Crystal, Symmetry, Theory, Result
Ba4Te3O, Pm-3m, HSE06 hybrid DFT, unit-cell volume 316.6 Å³; number of formula units Z 1
MgTl2C2, P-3m1, rev-vdW-DF2, unit-cell volume 84.89 Å³; number of atoms in the cell 5
Ba7Sb4O, C2/m, r2SCAN meta-GGA, unit-cell volume 1032 Å³; number of atoms in the cell 24
Zr3TiLi4, I4mm, DFT (PBEsol), unit-cell volume 323.8 Å³; number of formula units Z 2
NbWO5, I4mm, CHGNet 0.3.0 (machine-learned potential), unit-cell volume (Z = 2) 265.0 Å³
Sn3Ge3Cl16, P1, r2SCAN+rVV10, unit-cell volume 572.0 Å³; number of formula units Z 1; volume per atom 26.00 Å³
NiAg3In2, P2/m, HSE06 hybrid DFT, unit-cell volume 106.8 Å³; number of atoms in the cell 6
Ba2SrCoV2F14, C2/c, r2SCAN+U, unit-cell volume 1125 Å³; number of atoms in the cell 80
Ta2SiC, P63/mmc, r2SCAN meta-GGA, unit-cell volume (Z = 2) 109.7 Å³
LuScSi, I4/mmm, MACE-MPA-0 (machine-learned potential), unit-cell volume (12 atoms) 262.9 Å³
Sc6CuAuIn4, I4/mmm, HSE12, unit-cell volume 506.6 Å³; number of formula units Z 2
half-Heusler LuNiSb, F-43m, DFT-LDA, unit-cell volume (Z = 4) 227.4 Å³; volume per atom 18.95 Å³
LaCoPtSi2, P4/nmm, SevenNet-l3i5 (machine-learned potential), unit-cell volume (10 atoms) 172.4 Å³
Ni3SbI3, Pm, PET-OMat-S (machine-learned potential), unit-cell volume (7 atoms) 180.7 Å³
CsRbK2CuAs2, R3m, MACE-MPA-0 (machine-learned potential), unit-cell volume (hexagonal axes) 851.2 Å³; number of atoms in the cell 21
Zn2RhIr3S8, P-43m, r2SCAN meta-GGA, unit-cell volume (56 atoms) 995.1 Å³
ordered ZnTe0.75Se0.25, P-43m, r2SCAN meta-GGA, unit-cell volume 216.5 Å³; number of atoms in the cell 8
Na2O8IBr, I-4m2, r2SCAN meta-GGA, unit-cell volume 371.3 Å³; number of formula units Z 2
TlI, Cmcm, rev-vdW-DF2, unit-cell volume 312.4 Å³; number of formula units Z 4; volume per atom 39.05 Å³
Zr2P3I3, Pm, r2SCAN+D3(BJ), unit-cell volume 214.2 Å³; number of formula units Z 1
NiSbAs, P213, r2SCAN meta-GGA, unit-cell volume 217.1 Å³; number of atoms in the cell 12; volume per atom 18.09 Å³
rutile NbO2, P42/mnm, r2SCAN meta-GGA, unit-cell volume 70.65 Å³; number of formula units Z 2; volume per atom 11.77 Å³
Sn3SiGe4, Amm2, r2SCAN meta-GGA, unit-cell volume 430.8 Å³; number of atoms in the cell 16; volume per atom 26.93 Å³
TaNbCrRu, P4mm, DFT (PBEsol), unit-cell volume 59.50 Å³; number of formula units Z 1